Computed values

compound; symmetry; system; functional; result
YMgAu₄(001); C2/m; terminated by half a layer of Mg, with Au beneath; r²SCAN; perpendicular relaxation of the outermost magnesium atoms away from the slab's central plane -0.36 Å
Ni₂Pt₃Zn(001); P4/mmm; terminated by half a layer of Zn, with Pt beneath; r²SCAN; perpendicular relaxation of the outermost zinc atoms away from the slab's central plane -0.25 Å
Ba₃Mo₂O₇(100); I4/mmm; Ba₃Mo₂O₇-terminated, with Ba₃Mo₂O₇ beneath; r2SCAN+U; "perpendicular relaxation of the outermost molybdenum atoms away from the slab's central plane -0.12 Å; perpendicular relaxation of the outermost barium atoms away from the slab's central plane -0.10 Å"
La₂NiMnO₆(010); P2₁/c; terminated by 2 O, with La₂NiMnO₂ beneath; r2SCAN+U; perpendicular relaxation of the outermost oxygen atoms away from the slab's central plane -0.26 Å
Ba4Cu2O7; P21/c; (100) surface, ending in Ba2O2 over Cu2O3; r²SCAN; "perpendicular relaxation of the outermost barium atoms away from the slab's central plane 0.00 Å; perpendicular relaxation of the outermost oxygen atoms away from the slab's central plane -0.01 Å"
Nb₂VSe₄(100); C2/m; terminated by half a layer of V, with Se beneath; r²SCAN; perpendicular relaxation of the outermost vanadium atoms away from the slab's central plane -0.38 Å
La₅Au₂(100); C2/c; terminated by half a layer of La, with La and Au beneath; r²SCAN; perpendicular relaxation of the outermost lanthanum atoms away from the slab's central plane -0.88 Å
Sc₃Sb₂Se(011); Immm; terminated by half a layer of Se, with Sc beneath; r²SCAN; perpendicular relaxation of the outermost selenium atoms away from the slab's central plane -0.09 Å
ordered CoGa₀.₅Al₀.₅(111); P4/mmm; Co₂GaAl-terminated, with Co₂GaAl beneath; r²SCAN; "perpendicular relaxation of the outermost cobalt atoms away from the slab's central plane -0.04 Å; perpendicular relaxation of the outermost gallium atoms away from the slab's central plane 0.15 Å; perpendicular relaxation of the outermost aluminum atoms away from the slab's central plane 0.05 Å"
Gd₂SiO₅(100); P2₁/c; O-terminated, with Gd, O and SiO beneath; r²SCAN; perpendicular relaxation of the outermost oxygen atoms away from the slab's central plane -0.17 Å
CaFeOSe(013); Pnma; O-terminated, with Fe beneath; r²SCAN; perpendicular relaxation of the outermost oxygen atoms away from the slab's central plane -0.37 Å
SrCa₆Ag₂(010); C2/m; SrCa₆Ag₂-terminated, with SrCa₆Ag₂ beneath; r²SCAN; "perpendicular relaxation of the outermost strontium atoms away from the slab's central plane 0.18 Å; perpendicular relaxation of the outermost calcium atoms away from the slab's central plane -0.07 Å; perpendicular relaxation of the outermost silver atoms away from the slab's central plane -0.14 Å"
TiTe; P63/mmc; (10-12) surface, ending in Te over 2 Ti; r²SCAN; perpendicular relaxation of the outermost tellurium atoms away from the slab's central plane 0.16 Å
InTa3O9; P21/m; (001) surface, ending in 2 O over In; r²SCAN; perpendicular relaxation of the outermost oxygen atoms away from the slab's central plane -0.15 Å
SrV₂O₅(001); Pmmn; terminated by 2 O, with Sr beneath; r2SCAN+U; perpendicular relaxation of the outermost oxygen atoms away from the slab's central plane 0.03 Å
Sm₉Ga₄(001); I4/m; Sm₉Ga₄-terminated, with Sm₉Ga₄ beneath; r²SCAN; perpendicular relaxation of the outermost gallium atoms away from the slab's central plane -0.20 Å
SrSi6N8; Imm2; (110) surface, ending in half a plane of Sr over N; r²SCAN; perpendicular relaxation of the outermost strontium atoms away from the slab's central plane -0.50 Å
Te₂SO₇(010); Pmn2₁; terminated by half a layer of O, with S, 2 O, half a layer of O and 2 Te beneath; r2SCAN+rVV10; perpendicular relaxation of the outermost oxygen atoms away from the slab's central plane -0.22 Å
Ti₂MoSn(100); P4/mmm; terminated by half a layer of Ti, with MoSn beneath; r²SCAN; perpendicular relaxation of the outermost titanium atoms away from the slab's central plane -0.23 Å
α-Mg2V2O7; P21/c; (10-1) surface, ending in O over O, O and MgV; r²SCAN; perpendicular relaxation of the outermost oxygen atoms away from the slab's central plane 0.22 Å
Pb₂PdBr₆(111); P2₁/c; Br-terminated, with Br and Br beneath; r2SCAN+rVV10; perpendicular relaxation of the outermost bromine atoms away from the slab's central plane 0.00 Å
BaSbSe₂F(001); P1̄; Se-terminated, with Sb₂Se beneath; r2SCAN+rVV10; perpendicular relaxation of the outermost selenium atoms away from the slab's central plane 0.06 Å
ZrSnS₃(100); Pnma; Sn-terminated, with S (out of ZrS), S, Zr (out of ZrS) and S beneath; r2SCAN+rVV10; perpendicular relaxation of the outermost tin atoms away from the slab's central plane -0.12 Å
Ba₃GeO₅(101); I4/mcm; terminated by half a layer of O, with O and Ba beneath; r²SCAN; perpendicular relaxation of the outermost oxygen atoms away from the slab's central plane -0.43 Å